* orthorhombic AlMg2Sc (Pmmm, #47): DFT-r2SCAN r²SCAN fraction of the positive part of CTE(300 K) compensated by modes with γ_i < 0 0.00 %, mean linear thermal expansion coefficient at 300 K within the full quasi-harmonic approximation (r2SCAN) 16.2 10⁻⁶/K